formula & space group & system & theory & remark & result & lab value \\
\hline
Ni2V2O7 (110) & C2/m, monoclinic & outermost layer O, subsurface O and Ni & r2SCAN+U & - & magnetic moment within the atomic spheres of the uppermost Ni atoms 1.66 μB & - \\
BaNiPdO4 (101) & Imma, orthorhombic & outermost layer a half layer of Ni, subsurface Ba & r2SCAN+U & - & γ_surf 0.8 J/m^2 & - \\
single-layer MoTe2 contacted by Cr(110) & - & - & r2SCAN+rVV10 with HSE06 band edges & this method failed a lab check: a barrier's change between two contacts, against spectra & n-type SBH 0.718 eV; p-type SBH 0.658 eV & - \\
MnCu7Al4 & P-1 & - & r2SCAN & - & magnetic moment 0.0 μ_B/atom & - \\
AgIn4GaSe8 & P-42m, tetragonal & - & r2SCAN+rVV10 and r2SCAN & - & k²_max (thickness-shear mode) 3.2 %; largest effective transverse piezoelectric coefficient of a clamped film 0.31 C/m2; largest piezoelectric energy harvesting (PEH) figure of merit 1.1 GPa & - \\
PtBr2ClI & C2/m, monoclinic & - & PET-OMAD-S+D3(BJ) (machine-learned potential) & - & formation enthalpy -0.5 eV/atom & - \\
Ca3Zn8In & R3m, rhombohedral & - & r2SCAN & - & perceptual lightness L* 91; a* (CIELAB colour) -1; b* 0.00; chroma C* 1 & - \\
MnSn15O32 & Fmmm & (010) surface & r2SCAN & may be polar & γ_surf 1.4 J/m^2 & - \\
CClN & I4mm, tetragonal & - & r2SCAN+D3(BJ) & - & crystallographic density Dx 1.456 g/cm3; average distance from each atom to its closest neighbor 1.309 Å; lattice constant c 5.645 Å; mean distance between the Cl site and its first-shell neighbors 1.612 Å & - \\
Cs2SnGe3O9 & P63/m & at 300 K & r2SCAN & - & phonon frequency at which cumulative κ_lat reaches 50% of the total 39 cm⁻¹; phonon frequency at which cumulative κ_lat reaches 90% of the total 186 cm⁻¹ & - \\
Na2LaBiS4 & P2/m, monoclinic & +1% [100] uniaxial strain & r2SCAN & - & lowest zone-centre optic mode frequency (negative when imaginary) 40.38 cm⁻¹; average high-frequency dielectric constant 5.934; n∞ (orientational average) 2.436 & - \\
magnesite (MgCO3) & - & -1.5% [1-100] uniaxial strain & r2SCAN & - & lowest zone-centre optic mode frequency (negative when imaginary) 221.6 cm⁻¹; lattice thermal conductivity at room temperature, averaged over x, y and z 19.11 W/(m·K); basal-plane (⊥ c) lattice thermal conductivity at room temperature 19.23 W/(m·K); c-axis component of the lattice thermal conductivity tensor at room temperature 18.88 W/(m·K); isotopically pure lattice thermal conductivity κ_pure at room temperature, averaged over x, y and z 19.60 W/(m·K) & unstrained MgCO3 (magnesite, R-3c): thermal conductivity 5.83 W/(m K), thermal conductivity 5.83 W/(m K) (polycrystal, 298 K) \\